Calculated properties

According to LAK, N3Ti4 in I4/mmm, tetragonal has a cell volume V (14 atoms) of 155.3 Å³.
According to r2SCAN+U+rVV10, NH4CrF4 in P42/mbc has a unit cell volume of 345.6 Å³, a number of atoms in the cell of 40 and a volume per atom of 8.640 Å³.
At the PET-MAD-S 1.6 (machine-learned potential) level, ordered In0.5Al0.5Sb0.25As0.75 in Cmmm, orthorhombic shows a unit cell volume of 351.5 Å³ and a number of atoms in the cell of 16.
According to optB88-vdW, In2Pd in I4/mmm, tetragonal has a volume of the unit cell (Z = 2) of 125.2 Å³ and a volume per atom of 20.86 Å³.
According to DFT (PBEsol), HgSiTe4Tl2 in I-42m, tetragonal has a unit cell volume (Z = 2) of 484.8 Å³ and a volume per atom of 30.30 Å³.
At the HSE06 hybrid DFT level, Cd4S5Zn in I-4, tetragonal shows a conventional cell volume of 485.8 Å³ and a number of formula units Z of 2.
According to DFT (PBEsol), Al4CO4 in I-4 has a unit cell volume of 211.7 Å³ and a number of formula units Z of 2.
At the r2SCAN+SOC level, Ta2Nb2Au in C2/m shows a unit cell volume (Z = 2) of 178.4 Å³.
According to HSE06 hybrid DFT, Co3Ru3TaTi in P4mm, tetragonal has a unit cell volume of 101.6 Å³ and a number of atoms in the cell of 8.
According to WC, BaLi2S2 in I4/mmm, tetragonal has a cell volume of 197.5 Å³, a number of atoms in the cell of 10 and a volume per atom of 19.75 Å³.
At the r2SCAN meta-GGA level, NaCe2Ag3S6 in C2/m shows a cell volume V of 523.2 Å³ and a number of atoms in the cell of 24.
According to r2SCANh, BrInO4Sb2 in P4/mmm, tetragonal has a cell volume (8 atoms) of 125.5 Å³.